First-principles data

BaAu2Zn (space group Pnma) was studied in DFT (r2SCAN), where its nearest neighbours (Au–Zn) equals 2.68 Å and its nearest neighbours (Ba–Au) equals 3.28 Å.

Within r²SCAN+rVV10, Sb3SeS3 (space group P-1) is found to have a nearest neighbours (Sb–S) of 2.46 Å and a nearest neighbours (Sb–Se) of 2.59 Å.

Sr3YbRhO6 (space group R-3c) was studied in DFT (r2SCAN), where its nearest neighbours (Rh–O) equals 2.07 Å, its nearest neighbours (Yb–O) equals 2.25 Å and its nearest neighbours (Sr–O) equals 2.51 Å.

Eu2VO4(SO4) (space group I-4m2) was studied in DFT (r2SCAN), where its nearest neighbours (S–O) equals 1.48 Å, its nearest neighbours (V–O) equals 1.71 Å and its nearest neighbours (Eu–O) equals 2.37 Å.